DFT results

Zr3Ag2Zn in P4/mmm / r²SCAN / DOS at the Fermi level 0.68 per eV per atom
Hf2ON2 in P21/m / r²SCAN / average QTAIM charge of Hf 2.48 e / average QTAIM charge of O -1.31 e / average QTAIM charge of N -1.83 e
TlV2(P2O7)2 in P-1 / r²SCAN+U / N_v at 300 K 1.7e+20 cm^-3 / energy separation to the next valence band of the same spin 0.04 eV / ΔE to VB top of opposite spin 1.14 eV
(100) Zn2Ga2Al3 surface in C2/m, 22.8 Å film / GGA-PBEsol / γ_surf 0.88 J/m2
V9Te8 in P1 / r²SCAN / total magnetic moment per atom 0.00 μ_B/atom
Zr5RuSb3 in P63/mcm / r²SCAN / formation enthalpy -0.72 eV per atom
CoGaAlO4 in P41 / r²SCAN+U / energy above the convex hull 6 meV per atom / theoretical density 5.32 g/cm^3
Au2In2TeSe3 in P1 / LDA / average volume per atom 25.2 Å3/atom